First-principles data

According to r²SCAN+rVV10, Ge1 K1 Rb1 S1 Se2 [C2/m, no. 12] has a nearest-neighbour bond length d(Ge–Se) of 2.29 Å, a nearest-neighbour bond length d(Ge–S) of 2.30 Å, a nearest-neighbour bond length d(K–Se) of 3.21 Å and a nearest-neighbour bond length d(Rb–Se) of 3.45 Å. According to r²SCAN+rVV10, the 119Sn Mössbauer parameters of S4 Sn1 U1 [C2/m, no. 12] has an isomer shift at Sn nuclei (CaSnO$_{3}$ or SnO$_{2}$ standard) of 3.54 mm/s, a Sn quadrupole splitting of 0.15 mm/s, a main component V$_{zz}$ of the EFG tensor at Sn of -1.62 ×10²¹ V/m² and a quadrupole asymmetry parameter for tin of 0.95. According to r²SCAN+U shifted to the HSE06 gap, F12 Rb5 Ti2 [P1, no. 1] has a n(589 nm) at 45° from the b axis of 1.46, a n (λ = 589 nm, E at 24° to a) of 1.46 and a refractive index at 589 nm for light polarized in a second direction, also 45° from b of 1.47. At the HSE06 level, In1 Sb3 Ti2 [P$\bar{4}$m2, no. 115] shows a maximum absolute site-projected moment within Ti spheres of 0.55 Bohr magnetons. According to MACE-MPA-0 (machine-learned potential), Ga1 Ir1 Mg1 Sr1 [R3m, no. 160] has a frequency of the lowest Γ-point optical mode (negative values denote imaginary frequencies) of 65.74 1/cm. At the r2SCAN level, Eu2ScSbO6 [Fm-3m] shows a Eu local moment of 6.87 Bohr magnetons. According to r2SCAN, SrIn2Sn2 [P-3m1] has a main component V$_{zz}$ of the EFG tensor at Sr of 1.22 ×10²¹ V/m², a quadrupole asymmetry parameter for strontium of 0.00, a size of the Sr NMR quadrupolar coupling C$_{Q}$ of 9.03 MHz, a maximum strontium nuclear quadrupole resonance (NQR) frequency of 1.50 MHz, a main component V$_{zz}$ of the EFG tensor at In of 3.08 ×10²¹ V/m² and a quadrupole asymmetry parameter for indium of 0.00. According to r2SCAN, Ca3 Sn4 Zn4 [Immm, no. 71] has an ε$_{2}$^inter(3 eV) of 18 and an ε$_{2}$^inter(5 eV) of 5.2. According to r2SCAN, Na3Cu2IrO6 [C2/m] has a net magnetic moment μ of 0.00 Bohr magnetons per atom. At the r2SCAN level, cubic MnZrF6 [Fm-3m] (+0.5% biaxial strain in the (001) plane) shows a net magnetic moment μ of 0.62 Bohr magnetons per atom. At the HSE06 + spin-orbit coupling level, n-type carriers in Cu2 K1 Nb1 S4 [Ama2, no. 40] shows a Seebeck coefficient α for a doping density of 1e+18/cm³ at 600 K of -752 μV K⁻¹, a Seebeck coefficient α for a doping density of 1e+19/cm³ at 600 K of -553 μV K⁻¹, a Seebeck coefficient α for a doping density of 1e+20/cm³ at 600 K of -355 μV K⁻¹ and a Seebeck coefficient α for a doping density of 1e+21/cm³ at 600 K of -156 μV K⁻¹. At the r2SCAN level, Al6 Hf1 Li1 [P4/mmm, no. 123] shows a Drude plasma frequency of 5.85 eV, a root-mean-square Fermi velocity of 7.97 ×10⁵ m/s, a product of resistivity and mean free path of 12.3 ×10⁻¹⁶ Ω m², a lowest plasma frequency ω$_{p}$ of 5.74 eV, a largest principal plasma frequency of 6.07 eV and a ρλ along the most favorable axis of 11.9 ×10⁻¹⁶ Ω m². According to r²SCAN with HSE06 band edges, S$_{\mathrm{O}}$ in Ba1 O7 Te2 Zn1 [Ama2, no. 40] (site 8c at 0.01 0.14 0.69) (remark: further charges may be stable) has a zero-phonon transition energy for electron capture by the q = +2 defect of 1.82 eV and a configuration-coordinate crossing-point barrier for electron capture by the +2 charge state of 0.01 eV. At the r²SCAN+rVV10 with HSE06 band edges level, a bilayer with MoTe$_{2}$ on top of PtS$_{2}$ (remark: this method failed a lab check: barrier for holes) shows a valence band step from MoTe$_{2}$ to PtS$_{2}$ of -1.66 eV. At the HSE06 + spin-orbit coupling level, electrons in delafossite CuAlO2 [R-3m] shows a Seebeck coefficient α for a doping density of 1e+18/cm³ at 900 K of -652 μV K⁻¹, a Seebeck coefficient α for a doping density of 1e+19/cm³ at 900 K of -456 μV K⁻¹, a Seebeck coefficient α for a doping density of 1e+20/cm³ at 900 K of -271 μV K⁻¹ and a Seebeck coefficient α for a doping density of 1e+21/cm³ at 900 K of -151 μV K⁻¹. According to r²SCAN+rVV10, amorphous Zr54Y46 oxynitride with 5% N (remark: a learned potential made the glass) has a site-averaged N Born charge of -3.09 e, a site-averaged O Born charge of -2.53 e, a site-averaged Y Born charge of 3.81 e and a site-averaged Zr Born charge of 4.92 e.